ThCr2Si2-type Co₂Si₂Sr | r2SCAN | principal EFG component V_zz at the Sr site -4.71 ×10²¹ V/m² | asymmetry parameter of the electric field gradient at Sr 0.00 | magnitude of the Sr quadrupole coupling constant 34.7 MHz | highest zero-field quadrupole resonance frequency of the Sr nuclei 5.79 MHz | principal EFG component V_zz at the Co site -3.37 ×10²¹ V/m² | asymmetry parameter of the electric field gradient at Co 0.00
Au₄BaSn₁₂ in Im3̄, No. 204 | r2SCAN | principal EFG component V_zz at the Ba site 0.00 ×10²¹ V/m² | principal EFG component V_zz at the Sn site -9.13 ×10²¹ V/m² | asymmetry parameter of the electric field gradient at Sn 0.63